DFT results

Task: estimate the r²SCAN+U result for BaMnTeO6 in #149 (absolute temperature 600 K).
Answer: κL,a 4.8 W/(m·K), lattice thermal conductivity along [010] 4.8 W/(m·K) and phonon thermal conductivity parallel to c 2.3 W/(m·K)

Q: What does DD-RSH-CAM with spin-orbit coupling give for fluorite cadmium fluoride in #225?
A: The theoretical DD-RSH-CAM minimum direct gap minus fundamental gap is 0.63 eV.

Q: What does hybrid DFT (HSE06) give for the (-111) face of fibrous red phosphorus (terminated by 12 P, with P beneath, from the bulk band edges)?
A: The VBM depth below vacuum is 5.98 eV.

Q: What does r²SCAN+rVV10 with HSE06 band edges give for interstitial H in BaGa2As2 in P21/c?
A: The trap level Et − Ev (+/-) is 0.84 eV and the trap depth Ec − Et (+/-) is 0.89 eV.

Q: What does DFT-LDA give for Mg2Cd2HgTe5 in #44 (remark: doubtful: it includes the strain energy of another functional's geometry)?
A: The heat of formation is -0.47 eV atom⁻¹.

Q: What does r²SCAN with spin–orbit coupling give for C7H5BrClNO2 in #1?
A: The valence-band spin splitting is 12 meV, the valence-band spin-splitting coefficient α is 0.07 eV Å and the spin-splitting energy ΔE (CB) is 0.00 meV.

Task: estimate the DFT (r2SCAN) result for TiNb5C4 in #166.
Answer: volume 12.8 Å³ per atom

Task: estimate the r²SCAN+rVV10 result for amorphous tin silicon magnesium gallium oxide (Si/(Sn+Si+Mg+Ga) = 0.2, Mg/(Sn+Si+Mg+Ga) = 0.19, Ga/(Sn+Si+Mg+Ga) = 0.05) (remark: a learned potential made the glass).
Answer: ε∞ 3.61 and εs 12.4

Task: estimate the BEEF-vdW result for a (110) film of Hf3RuPd2 (thickness ≈ 9 Å, Pt substituted for the outermost Pd).
Answer: work function 4.22 eV

Q: What does r²SCAN+rVV10 give for NbO2I in #62 (absolute temperature 600 K)?
A: The lattice contribution to the thermal conductivity is 4.2 W/(m·K), the isotope-pure lattice thermal conductivity (LTC) is 4.2 W/(m·K), the lattice thermal conductivity at a grain size of 100 nm is 3.5 W/(m·K), the lattice thermal diffusivity is 2.1 mm²/s, the CV per unit volume is 2.01 MJ/(m³ K) and the heat-capacity-weighted anharmonic linewidth (% of frequency) is 3.7.

Q: What does r²SCAN+rVV10 give for the orthorhombic WTe2(001)/orthorhombic YF3(010) interface?
A: The d_min (film–substrate) is 3.10 Å and the interface dipole potential step ΔV is -0.11 eV.

Task: estimate the r²SCAN+rVV10 result for C17H13NO4Ti in #4.
Answer: energy spacing of the two uppermost valence bands 0.00 eV

Task: estimate the DFT (r2SCAN) result for HfPd2Zn2 in #15.
Answer: theoretical Eg^SOC 0.00 eV

Q: What does DFT (r2SCAN) give for NiPt2Au in R-3m?
A: The imaginary part of the interband dielectric function at 3 eV is 13 and the imaginary part of the interband dielectric function at 5 eV is 4.9.

Task: estimate the DFT (r2SCAN) result for half-Heusler MgCuSn.
Answer: Cu 3d PDOS at EF (states/eV/Cu atom) 0.080, Sn 5s PDOS at EF (states/eV/Sn atom) 0.029 and Sn 5p PDOS at EF (states/eV/Sn atom) 0.67

Q: What does DD-RSH-CAM give for Si(Al) in ordered In0.5Al0.5Sb in #115?
A: The trap level Et − Ev (+/0) is 1.21 eV.

Q: What does SCAN+rVV10 give for Cs2PoCl2Br4 in #139?
A: The electron effective mass m* is 0.57 mₑ.

Task: estimate the DFT-LDA result for HfW4Se10 in #164.
Answer: theoretical electronic band gap 0.00 eV

Q: What does DFT (r2SCAN) give for BeAl2SiO6 in Pna21?
A: The theoretical electronic band gap is 6.95 eV.

Task: estimate the r²SCAN+rVV10 result for Ag2(SO4)F in #5.
Answer: bulk modulus B 66 GPa

Q: What does BEEF-vdW give for HfZrAl in #194?
A: The volume is 20.3 Å³ per atom.

Q: What does DFT (r2SCAN) give for TiCo2CuAl2 in #38?
A: The volume is 12.3 Å³ per atom.

Q: What does hybrid DFT (HSE06) give for Ni3(SeO3)3·H2O in #2?
A: The theoretical min. direct gap is 4.56 eV.

Task: estimate the r²SCAN+rVV10 result for the HfNBr bilayer.
Answer: work of separation 0.265 J m⁻², interfacial shear stiffness 10.0 GPa/nm and gap between the layers' outermost nuclei 3.26 Å